First-principles data

r2SCAN+rVV10 predicts that SrBi5 (Cmmm) has a main component Vzz of the EFG tensor at Sr of 2.61 ×10²¹ V/m², a η of the EFG at Sr of 0.38, a Sr quadrupolar coupling magnitude of 19.3 MHz and a Sr NQR frequency ν_NQR (highest line) of 3.17 MHz.
DFT-r2SCAN predicts that HfZr3As4 (P3m1) has a main component Vzz of the EFG tensor at Hf of -8.34 ×10²¹ V/m², a η of the EFG at Hf of 0.00, a Hf quadrupolar coupling magnitude of 679 MHz and a Hf NQR frequency ν_NQR (highest line) of 146 MHz.
DFT-r2SCAN gives Sc4Nb2Sn3C3 (C2/c) a main component Vzz of the EFG tensor at Nb of 5.97 ×10²¹ V/m², a η of the EFG at Nb of 0.41, a Nb quadrupolar coupling magnitude of 46.2 MHz and a Nb NQR frequency ν_NQR (highest line) of 7.59 MHz.
r2SCAN+U gives copper divanadate (Cu2V2O7) (C2/m) a main component Vzz of the EFG tensor at Cu of -15.8 ×10²¹ V/m², a η of the EFG at Cu of 0.04, a Cu quadrupolar coupling magnitude of 84.1 MHz, a Cu NQR frequency ν_NQR (highest line) of 42.1 MHz, a main component Vzz of the EFG tensor at V of 4.98 ×10²¹ V/m² and a η of the EFG at V of 0.18.
r2SCAN+U gives Ba2La2Cu2Fe2O11 (P4mm) a main component Vzz of the EFG tensor at Ba of 20.5 ×10²¹ V/m², a η of the EFG at Ba of 0.07, a Ba quadrupolar coupling magnitude of 117 MHz, a Ba NQR frequency ν_NQR (highest line) of 58.5 MHz, a main component Vzz of the EFG tensor at La of 2.56 ×10²¹ V/m² and a η of the EFG at La of 0.07.
r2SCAN+U gives Ba2CrF6 (Cmce) a main component Vzz of the EFG tensor at Ba of 4.79 ×10²¹ V/m², a η of the EFG at Ba of 0.62, a Ba quadrupolar coupling magnitude of 27.3 MHz, a Ba NQR frequency ν_NQR (highest line) of 14.5 MHz, a main component Vzz of the EFG tensor at Cr of -2.34 ×10²¹ V/m² and a η of the EFG at Cr of 0.38.
DFT-r2SCAN gives Gd3MnGaS7 (P63) a main component Vzz of the EFG tensor at Gd of -10.9 ×10²¹ V/m², a η of the EFG at Gd of 0.35, a Gd quadrupolar coupling magnitude of 335 MHz, a Gd NQR frequency ν_NQR (highest line) of 171 MHz, a main component Vzz of the EFG tensor at Mn of -0.21 ×10²¹ V/m² and a η of the EFG at Mn of 0.03.
DFT-r2SCAN predicts that Y3RhIr2ZnIn2 (Amm2) has a main component Vzz of the EFG tensor at In of -3.24 ×10²¹ V/m², a η of the EFG at In of 0.04, an In quadrupolar coupling magnitude of 60.4 MHz and an In NQR frequency ν_NQR (highest line) of 10.1 MHz.